DFT results

We ran r2SCAN on NiCu$_4$Au$_5$ (P4/mmm) and found that its R(450 nm) is 54 %, its R(550 nm) is 64 %, its R(633 nm) is 70 % and its R(650 nm) is 72 %.
When RhPdZnAl (P4mm) (at 12 GPa) is calculated with HISS, the lowest ω$_{opt}$(Γ) (< 0 if imaginary) is 143.5 cm^-1.
When the (20$\bar{1}$) surface of Ca$_3$Ga$_2$Ge$_4$O$_{14}$ (C2) (terminated by O over Ge, from the bulk band edges) is calculated with r2SCAN, the surface electron affinity (EA) is 3.52 eV.
We ran r2SCAN on Sc$_2$Fe$_6$Ge$_3$ (P$\bar{6}$2m) and found that its modulus of elasticity in shear is 43.5 GPa, its elastic modulus is 115 GPa, its negative ratio of transverse to axial strain is 0.33, its density is 6.49 g/cm³, its bulk modulus is 111 GPa and its universal anisotropy index A^U is 1.2.
When MnSc$_4$AlNb$_6$O$_{24}$ (P$\bar{1}$) is calculated with r2SCAN, the density is 4.93 g/cm³ and the cohesive energy per atom is 6.77 eV per atom.
When NiGeSe (P2$_1$/c) is calculated with r2SCAN, the R(450 nm) is 56 %, the R(550 nm) is 55 %, the R(633 nm) is 55 % and the R(650 nm) is 55 %.
We ran r2SCAN on PtSn2 (P21/c) and found that its average Pt Bader charge is -1.17 e and its average Sn Bader charge is 0.59 e.
We ran r2SCAN on Y$_6$RhAl$_2$ (P$\bar{6}$2m) and found that its unscreened Drude plasma frequency ħω_p is 2.53 eV, its minimum unscreened plasma energy over polarizations is 1.58 eV, its lowest plasmon energy is 12.75 eV, its total solar absorptance of an opaque surface is 47 %, its light transmittance τ$_v$ of a 10 nm layer is 34 % and its spectral width of the indefinite-permittivity range is 0.00 eV.
When the (10-11) surface of Ba6Sr4V6O25 (P3) is calculated with r2SCAN, the surface energy per unit area is 0.65 J/m2.
We ran DD-r2SCANH on Sr$_2$SSe (P4/mmm) and found that its calculated lowest direct band-gap energy E$_{dir}$ is 3.909 eV.
We ran r2SCAN on VIrAl$_2$ (Fm$\bar{3}$m) and found that its wavelength at the reflectance minimum is 660 nm and its reflectance at the dip is 27 %.
We ran GLLB-SC on B$_8$P$_6$SbAs (Amm2) (-3.6% uniaxial strain along [001], other dimensions held) and found that its conduction-band effective mass is 0.30 m_e.